{"formula": "Y₂BiO₂", "sg": "I4/mmm, No. 139", "xc": "DFT-r2SCAN", "imaginary part of the dielectric constant due to interband transitions at 0.5 eV": 8.2, "imaginary part of the dielectric constant due to interband transitions at 0.75 eV": 1.8, "imaginary part of the dielectric constant due to interband transitions at 1 eV": 0.70, "imaginary part of the dielectric constant due to interband transitions at 1.25 eV": 0.32, "imaginary part of the dielectric constant due to interband transitions at 1.5 eV": 0.17, "imaginary part of the dielectric constant due to interband transitions at 2 eV": 0.12}
{"formula": "Hf₂NbGa", "sg": "P4/mmm, No. 123", "xc": "DFT-r2SCAN", "imaginary part of the dielectric constant due to interband transitions at 0.5 eV": 47, "imaginary part of the dielectric constant due to interband transitions at 0.75 eV": 31, "imaginary part of the dielectric constant due to interband transitions at 1 eV": 27, "imaginary part of the dielectric constant due to interband transitions at 1.25 eV": 21, "imaginary part of the dielectric constant due to interband transitions at 1.5 eV": 19, "imaginary part of the dielectric constant due to interband transitions at 2 eV": 18}
{"formula": "Y₅PtS₄", "sg": "I4/mmm, No. 139", "xc": "DFT-r2SCAN", "imaginary part of the dielectric constant due to interband transitions at 0.5 eV": 63, "imaginary part of the dielectric constant due to interband transitions at 0.75 eV": 37, "imaginary part of the dielectric constant due to interband transitions at 1 eV": 19, "imaginary part of the dielectric constant due to interband transitions at 1.25 eV": 11, "imaginary part of the dielectric constant due to interband transitions at 1.5 eV": 7.1, "imaginary part of the dielectric constant due to interband transitions at 2 eV": 4.2}
{"formula": "In₅Bi₆", "sg": "Immm, No. 71", "xc": "r2SCAN+rVV10", "imaginary part of the dielectric constant due to interband transitions at 3 eV": 13, "imaginary part of the dielectric constant due to interband transitions at 5 eV": 3.0}
{"formula": "Pd₅TlSe", "sg": "P4/mmm, No. 123", "xc": "DFT-r2SCAN", "imaginary part of the dielectric constant due to interband transitions at 0.5 eV": 33, "imaginary part of the dielectric constant due to interband transitions at 0.75 eV": 32, "imaginary part of the dielectric constant due to interband transitions at 1 eV": 34, "imaginary part of the dielectric constant due to interband transitions at 1.25 eV": 39, "imaginary part of the dielectric constant due to interband transitions at 1.5 eV": 37, "imaginary part of the dielectric constant due to interband transitions at 2 eV": 22}
{"formula": "Sc₃ZrC₂S₂", "sg": "P3m1, No. 156", "xc": "DFT-r2SCAN", "imaginary part of the dielectric constant due to interband transitions at 0.5 eV": 4.2, "imaginary part of the dielectric constant due to interband transitions at 0.75 eV": 4.9, "imaginary part of the dielectric constant due to interband transitions at 1 eV": 0.05, "imaginary part of the dielectric constant due to interband transitions at 1.25 eV": 0.05, "imaginary part of the dielectric constant due to interband transitions at 1.5 eV": 1.6, "imaginary part of the dielectric constant due to interband transitions at 2 eV": 7.7}
{"formula": "W₂Rh₃Ir₃", "sg": "Amm2, No. 38", "xc": "DFT-r2SCAN", "imaginary part of the dielectric constant due to interband transitions at 3 eV": 39, "imaginary part of the dielectric constant due to interband transitions at 5 eV": 12}
{"formula": "LaZrRh₂", "sg": "P4/mmm, No. 123", "xc": "DFT-r2SCAN", "imaginary part of the dielectric constant due to interband transitions at 0.5 eV": 55, "imaginary part of the dielectric constant due to interband transitions at 0.75 eV": 39, "imaginary part of the dielectric constant due to interband transitions at 1 eV": 35, "imaginary part of the dielectric constant due to interband transitions at 1.25 eV": 31, "imaginary part of the dielectric constant due to interband transitions at 1.5 eV": 28, "imaginary part of the dielectric constant due to interband transitions at 2 eV": 18}
{"formula": "CaPd₃Au₂", "sg": "P6/mmm, No. 191", "xc": "DFT-r2SCAN", "imaginary part of the dielectric constant due to interband transitions at 3 eV": 9.6, "imaginary part of the dielectric constant due to interband transitions at 5 eV": 4.5}
{"formula": "CaAg₂Sb₂", "sg": "Cmcm, No. 63", "xc": "DFT-r2SCAN", "imaginary part of the dielectric constant due to interband transitions at 3 eV": 9.5, "imaginary part of the dielectric constant due to interband transitions at 5 eV": 5.5}
{"formula": "YZnSi", "sg": "P-6m2, No. 187", "xc": "DFT-r2SCAN", "imaginary part of the dielectric constant due to interband transitions at 0.5 eV": 0.03, "imaginary part of the dielectric constant due to interband transitions at 0.75 eV": 1.3, "imaginary part of the dielectric constant due to interband transitions at 1 eV": 7.7, "imaginary part of the dielectric constant due to interband transitions at 1.25 eV": 12, "imaginary part of the dielectric constant due to interband transitions at 1.5 eV": 15, "imaginary part of the dielectric constant due to interband transitions at 2 eV": 12}
{"formula": "ScPdAg₂", "sg": "Pmmn, No. 59", "xc": "DFT-r2SCAN", "imaginary part of the dielectric constant due to interband transitions at 0.5 eV": 39, "imaginary part of the dielectric constant due to interband transitions at 0.75 eV": 29, "imaginary part of the dielectric constant due to interband transitions at 1 eV": 28, "imaginary part of the dielectric constant due to interband transitions at 1.25 eV": 21, "imaginary part of the dielectric constant due to interband transitions at 1.5 eV": 15, "imaginary part of the dielectric constant due to interband transitions at 2 eV": 15}